First-principles data

* SrCu2SnSb2 (P-3m1): PET-MAD-S 1.6 (machine-learned potential) unit-cell volume (6 atoms) 147.8 Å³
* MnGeO4 (Pmn21): HSEsol unit-cell volume 107.9 Å³, number of formula units Z 2, volume per atom 8.990 Å³
* Ru5Rh (P-6m2): PET-MAD-S 1.6 (machine-learned potential) unit-cell volume 81.27 Å³, number of formula units Z 1
* CuAl3 (Pm-3m): SevenNet-0 (machine-learned potential) unit-cell volume (Z = 1) 60.08 Å³, volume per atom 15.02 Å³